Calculated properties

Within DFT-PBEsol, Ge2 Si1 Sn1 in No. 6 (under uniaxial strain of -1% in the [010] direction) is found to have a lowest optical phonon at the zone centre (negative if imaginary) of 41.90 cm⁻¹. full-Heusler TiCo2Ge was studied in DFT-r2SCAN, where its lowest optical phonon at the zone centre (negative if imaginary) equals 219.2 cm⁻¹.